First-principles data

With MACE-MPA-0 (machine-learned potential), we obtain for TiAu$_{2}$ intermetallic in I4/mmm (-2.4% biaxial strain parallel to (100)) a lowest zone-center optical phonon frequency (negative if imaginary) of 106.7 cm-1.

Calculations on CrB-type yttrium monosilicide (-4.5% [010] uniaxial strain) with HSE06 hybrid DFT yield a lowest zone-center optical phonon frequency (negative if imaginary) of 161.9 cm-1.

With GAM, we obtain for indium monoantimonide (+3.6% [110] uniaxial strain, lateral dimensions fixed) a lowest zone-center optical phonon frequency (negative if imaginary) of 141.4 cm-1.

Calculations on ScCdNi$_{4}$ intermetallic in F$\bar{4}$3m with MACE-MPA-0 (machine-learned potential) yield a lowest zone-center optical phonon frequency (negative if imaginary) of 114.3 cm-1.

Calculations on SrMgPCl in P3m1 with DFT (PBEsol) yield a lowest zone-center optical phonon frequency (negative if imaginary) of 124.2 cm-1, an average high-frequency dielectric constant of 5.252, a directionally averaged lattice thermal conductivity κ$_{L}$ at 300 K of 5.215 W/m·K, a κ$_{lat}$ ⊥ c at 300 K of 6.071 W/m·K, a lattice thermal conductivity in the c direction at 300 K of 3.503 W/m·K and a directionally averaged lattice thermal conductivity at 300 K without isotope scattering of 5.278 W/m·K.

With DFT (PBEsol), we obtain for calcium indium telluride (CaIn$_{2}$Te$_{4}$) in I4/m a lowest zone-center optical phonon frequency (negative if imaginary) of -55.36 cm-1, an average high-frequency dielectric constant of 9.851 and an orientationally averaged refractive index in the long-wavelength limit of 3.139.

Calculations on Pb$_{2}$ZnO$_{2}$Br$_{2}$ in C2/m (constrained to the Pb$_{2}$ZnO$_{2}$I$_{2}$ lattice) with r2SCAN+rVV10 yield a lowest zone-center optical phonon frequency (negative if imaginary) of 42.77 cm-1.

With DFT (PBEsol), we obtain for Mn$_{5}$Ni intermetallic in P$\bar{6}$2m a lowest zone-center optical phonon frequency (negative if imaginary) of 193.8 cm-1.

Calculations on lead zinc telluride (Pb$_{3}$Zn$_{2}$Te$_{5}$) in I$\bar{4}$m2 with r2SCAN meta-GGA yield a lowest zone-center optical phonon frequency (negative if imaginary) of -26.26 cm-1.

Calculations on In$_{3}$AlP$_{2}$As$_{2}$ in P3m1 (-3% [1$\bar{1}$00] uniaxial strain) with GFN1-xTB (tight binding) yield a lowest zone-center optical phonon frequency (negative if imaginary) of 16.22 cm-1.

With r2SCAN meta-GGA, we obtain for NaBiHf2O6 in Imm2 a lowest zone-center optical phonon frequency (negative if imaginary) of 30.72 cm-1, an average high-frequency dielectric constant of 4.837 and an orientationally averaged refractive index in the long-wavelength limit of 2.199.

Calculations on Mg4Zn4S7Se in P3m1 with PET-OMat-S+D3(BJ) (machine-learned potential) yield a lowest zone-center optical phonon frequency (negative if imaginary) of 23.53 cm-1.

Calculations on InScGe$_{2}$O$_{7}$ in C2 (constrained to the YScGe$_{2}$O$_{7}$ lattice) with r2SCAN meta-GGA yield a lowest zone-center optical phonon frequency (negative if imaginary) of 84.00 cm-1, an average high-frequency dielectric constant of 3.634 and an orientationally averaged refractive index in the long-wavelength limit of 1.906.

Calculations on platinous sulfide in P4$_{2}$/m (-1.5% biaxial strain parallel to (001)) with SevenNet-l3i5 (machine-learned potential) yield a lowest zone-center optical phonon frequency (negative if imaginary) of 65.08 cm-1.

Calculations on Mg$_{2}$PH in R$\bar{3}$m with PET-MAD-S 1.6+D3(BJ) (machine-learned potential) yield a lowest zone-center optical phonon frequency (negative if imaginary) of 231.0 cm-1.

Calculations on GaAl$_{2}$BP$_{4}$ in P3m1 with GFN1-xTB (tight binding) yield a lowest zone-center optical phonon frequency (negative if imaginary) of 66.28 cm-1.

Calculations on ScAgSSe in R3m with SevenNet-l3i5 (machine-learned potential) yield a lowest zone-center optical phonon frequency (negative if imaginary) of 54.28 cm-1.

Calculations on sodium yttrium oxide in P6$_{3}$/mmc (+1% [11$\bar{2}$0] uniaxial strain) with DFT (PBEsol) yield a lowest zone-center optical phonon frequency (negative if imaginary) of 34.13 cm-1, an average high-frequency dielectric constant of 3.627 and an orientationally averaged refractive index in the long-wavelength limit of 1.905.

Calculations on Y$_{6}$C$_{3}$Se$_{2}$S in C2/m (+1% biaxial strain parallel to (001)) with r2SCAN meta-GGA yield a lowest zone-center optical phonon frequency (negative if imaginary) of 117.5 cm-1.

With DFT (PBEsol), we obtain for RbMgAgTe2 in I-4m2 (-1% uniaxial strain along [001]) a lowest zone-center optical phonon frequency (negative if imaginary) of 47.28 cm-1, an average high-frequency dielectric constant of 6.387 and an orientationally averaged refractive index in the long-wavelength limit of 2.527.

Calculations on Bi$_{2}$SeS in R3m with DFT-LDA yield a lowest zone-center optical phonon frequency (negative if imaginary) of 32.06 cm-1.

With DFT (PBEsol), we obtain for Ag₄CuGaAs in P4/mmm a lowest zone-center optical phonon frequency (negative if imaginary) of 72.11 cm-1.

With r2SCAN meta-GGA, we obtain for nickel monosilicide in Pmmn a lowest zone-center optical phonon frequency (negative if imaginary) of 163.6 cm-1, an e-ph coupling constant of 0.147 and an electron mean free path (EMFP) at 300 K of 21.17 nm.

With DFT (PBEsol), we obtain for MoN2 in P-6m2 a lowest zone-center optical phonon frequency (negative if imaginary) of 574.8 cm-1, a directionally averaged lattice thermal conductivity κ$_{L}$ at 300 K of 165.8 W/m·K, a κ$_{lat}$ ⊥ c at 300 K of 152.3 W/m·K, a lattice thermal conductivity in the c direction at 300 K of 192.8 W/m·K and a directionally averaged lattice thermal conductivity at 300 K without isotope scattering of 230.1 W/m·K.